Simulation summary

Within r²SCAN+U, pyrophanite (MnTiO3) (space group R-3) (at 600 K) is found to have a 50% thermal conductivity accumulation frequency of 76 1/cm and a 90% thermal conductivity accumulation frequency of 243 1/cm.
Within r2SCAN, Mg(OH)F (space group Pnma) is found to have a calculated VBM–CBM gap of 5.73 eV.
Within HSE06, a Pr-site vacancy in Ho3PrS6 (space group P2_1/m, no. 11) (remark: 4f levels left out) is found to have an ε(+/−) − E_v of 0.68 eV, an E_c − ε(+/−) of 1.11 eV, an ε(−/3−) − E_v of 1.05 eV and an E_c − ε(−/3−) of 0.74 eV.
ScAgRb2I6 (space group Fm-3m, no. 225) was studied in r²SCAN+rVV10, where its highest NQR transition frequency for I equals 136 MHz.